Simulation summary

* F-43m InP(110) on R-3c TeO3(11-20): r2SCAN+rVV10 with HSE06 band edges valence offset (film less substrate) 2.48 eV, conduction offset (film less substrate) 0.71 eV
* tetragonal silver indium telluride (001)/cubic silver iodide (100) interface, coincidence cell 2: r2SCAN+rVV10 with dielectric-dependent hybrid r2SCAN band edges (remark: not checked against measurements) valence offset (film less substrate) 0.73 eV, conduction offset (film less substrate) -1.31 eV